Computed values

compound & space group & theory & remark & magnetic moment [μB per formula unit] \\
\hline
orthorhombic Mg2SSe & No. 51 & r2SCAN & - & 0.00 \\
orthorhombic Ba2LaO3 & No. 71 & r2SCAN & - & 0.00 \\
orthorhombic BiInMn3Ti3 & No. 38 & LDA & another spin order may be lower & 3.58 \\
cubic H6IrNaSr & No. 216 & r2SCAN & - & 0.00 \\
cubic Ag2GaMg & No. 225 & PBE & - & 0.00 \\
monoclinic CaMgN3Ta & No. 9 & r²SCANh & - & 0.00 \\
tetragonal La12Mg3Y & No. 123 & r2SCAN & - & 0.00 \\
tetragonal GeHg2Se4 & No. 82 & r2SCAN & - & 0.00 \\
triclinic As2Cs2Ga2O9 & No. 2 & r2SCAN & - & 0.00 \\
EuGe2-type BaSi2 & - & r²SCAN+rVV10 & - & 0.00 \\
tetragonal Ag2BeGeO4 & No. 82 & HSE06 & - & 0.00 \\
tetragonal Cd3Cs5F11 & No. 123 & r²SCAN+rVV10 & - & 0.00 \\
hexagonal Rb2S2 & No. 189 & r²SCAN+rVV10 & - & 0.00 \\
Pb3Hf2O7 & I4/mmm & HSE06+D3 & - & 0.00 \\
monoclinic Al2FeNi3Si2 & No. 4 & r2SCAN & - & 0.00 \\
wolframite-type MoNiO4 & No. 13 & r2SCAN & - & 0.00 \\